DFT results

Q: What does r2SCAN give for the (10-11) surface of Cd15Mg2Sr2 (R-3m)?
A: The surface energy γ is 0.68 J/m^2.